Task: estimate the r²SCAN+rVV10 result for tetragonal ordered Mg0.4Cd0.6Se in I-4m2.
Answer: E(VB) − E(VB−1) 0.00 eV

Q: What does r2SCAN give for cubic Lu2Pd2O7 in Fd-3m?
A: The E(VB) − E(VB−1) is 0.00 eV.

Q: What does r2SCAN give for Zr2Ni2AlSb in I-42d?
A: The E(VB) − E(VB−1) is 0.00 eV.

Task: estimate the r2SCAN result for monoclinic Mg2AsPO7 in Cm.
Answer: E(VB) − E(VB−1) 0.23 eV

Q: What does r2SCAN give for GaPSeS3 in P1?
A: The E(VB) − E(VB−1) is 0.58 eV.

Task: estimate the r2SCAN result for monoclinic KSrScSi2O7 in P21/c.
Answer: E(VB) − E(VB−1) 0.00 eV

Q: What does r²SCAN+rVV10 give for monoclinic NaRaPS4 in P21/m?
A: The E(VB) − E(VB−1) is 0.05 eV.

Task: estimate the r²SCAN+rVV10 result for Cu9In11Se20 in I-4.
Answer: E(VB) − E(VB−1) 0.90 eV

Q: What does r²SCAN+rVV10 give for orthorhombic KCuThSe3 in Cmcm?
A: The E(VB) − E(VB−1) is 0.05 eV.

Task: estimate the r2SCAN result for orthorhombic Ba2ThO4 in Pbam.
Answer: E(VB) − E(VB−1) 0.00 eV

Q: What does r2SCAN give for monoclinic KAg5F6 in C2/m?
A: The E(VB) − E(VB−1) is 0.01 eV.

Q: What does r²SCAN+rVV10 give for triclinic C10H14O5 in P-1?
A: The E(VB) − E(VB−1) is 0.49 eV.